Simulation summary

## Sr$_{2}$LuAsO$_{6}$ (space group No. 12)
DFT-r2SCAN results
magnetic moment per formula unit: 0.00 μB

## SrZnGaO (strontium zinc gallium oxide) (space group No. 129)
DFT-r2SCAN results
total spin moment: 0.00 μB per formula unit

## CdRu$_{2}$O$_{6}$ (cadmium ruthenium oxide) (space group No. 136)
DFT-r2SCAN results
net magnetic moment: 0.00 μB per formula unit

## Sc$_{5}$SiTe$_{4}$ (space group No. 87)
r2SCAN+rVV10 results
remark: the magnetic order is undecided
net magnetic moment: 0.71 μB per formula unit

## Tl$_{4}$SiS$_{4}$ (space group No. 9)
r2SCAN+rVV10 results
magnetic moment: 0.00 μB per formula unit

## L12 TiCo$_{3}$
DFT-r2SCAN results
remark: doubtful
net magnetic moment: 2.78 μB per formula unit

## Hg$_{3}$MnS$_{2}$F$_{6}$ (space group No. 164)
r2SCAN+U+rVV10 results
net magnetic moment: 3.0 μB per formula unit

## CoRu intermetallic (space group No. 166)
DFT-r2SCAN results
remark: another spin order may be lower
magnetic moment: 2.31 μB per formula unit

## ScIrGe (scandium iridium germanide) (space group No. 46)
DFT-r2SCAN results
total magnetic moment: 0.00 μB per formula unit

## Li2BeF4 (space group R-3)
r2SCAN+rVV10 results
magnetic moment: 0.00 μB per formula unit

## Pa$_{3}$Co$_{3}$Sb$_{4}$ (protactinium cobalt antimonide) (space group No. 220)
DFT-r2SCAN results
net moment: 0.00 μB/formula unit

## orthorhombic BeSiN$_{2}$
DFT-r2SCAN results
magnetic moment: 0.00 μB per formula unit

## Ti$_{10}$Hg$_{7}$N$_{6}$ (titanium mercury nitride) (space group No. 10)
DFT-r2SCAN results
total spin moment: 0.00 μB/formula unit

## Mn$_{4}$Co$_{8}$Al$_{3}$Ge (manganese cobalt aluminum germanide) (space group No. 166)
DFT-r2SCAN results
net moment per formula unit: 17.33 μB

## ScSbTe$_{2}$I$_{2}$ (space group No. 12)
r2SCAN+D4 results
net magnetisation per formula unit: 0.00 μ_B

## DyCuNiGe2 (space group I-4m2)
DFT-PBEsol results
remark: another spin order may be lower
net moment per formula unit: 4.73 μB

## Ce$_{8}$Pt$_{2}$ZrO$_{20}$ (cerium platinum zirconium oxide) (space group No. 12)
DFT-r2SCAN results
total magnetic moment: 0.00 μB/formula unit

## K2Mg2Si2O7 (space group P-31m)
DFT-r2SCAN results
magnetic moment per formula unit: 0.00 μB

## Cs$_{2}$MoTlF$_{6}$ (cesium molybdenum thallium fluoride) (space group No. 225)
DFT-PBE results
total magnetic moment per formula unit: 3.0 μB

## Mn$_{3}$SbTe$_{3}$ (space group No. 176)
r2SCAN+rVV10 results
total spin moment: 0.00 μB per formula unit

## LiLa4MoRe2O12 (space group P-1)
DFT-HSE06 results
total spin moment: 3.0 μB per formula unit

## MnNi2Sb (space group P4/mmm)
DFT-r2SCAN results
total magnetic moment per formula unit: 0.00 μB

## Cs2CuPdO4 (space group Amm2)
DFT-r2SCAN results
net magnetisation per formula unit: 0.00 μ_B

## AgNiF$_{3}$ (silver nickel fluoride) (space group No. 44)
r2SCAN+U results
net moment per formula unit: 0.00 μB

## CeRhGe$_{3}$ (cerium rhodium germanide) (space group No. 107)
DFT-r2SCAN results
total spin moment: 0.00 μB per formula unit

## Cs$_{3}$Cd$_{2}$I$_{2}$Br$_{5}$ (space group No. 139)
r2SCAN+rVV10 results
magnetic moment per formula unit: 0.00 μB

## MnRhSi (manganese rhodium silicide) (space group No. 62)
DFT-r2SCAN results
total magnetic moment: 3.8 μB/formula unit

## KRbNiO$_{2}$ (potassium rubidium nickel oxide) (space group No. 63)
DFT-HSE06 results
remark: another spin order may be lower
total spin moment per formula unit: 2.0 μB

## Co$_{3}$PbSn$_{5}$ intermetallic (space group No. 12)
DFT-r2SCAN results
net moment: 2.0 μB/formula unit

## Ba(N$_{3}$)$_{2}$ (space group No. 166)
DFT-HSE06 results
total magnetic moment: 0.00 μB/formula unit

## AgMnAlTe$_{3}$ (silver manganese aluminum telluride) (space group No. 8)
r2SCAN+rVV10 results
remark: not the ground state
net moment per formula unit: 5.00 μB

## Be$_{3}$Nb$_{2}$N$_{4}$ (beryllium niobium nitride) (space group No. 194)
DFT-r2SCAN results
total magnetic moment per formula unit: 0.00 μB